Computed values

## NiRe2O8 [P-3m1], sheet, 2 layers
HSE06 hybrid DFT results
magnetization M: 0.18 μ_B/atom

## Ge2NiF6 [P-3]
rVV10 results
magnetization M: 0.22 μ_B/atom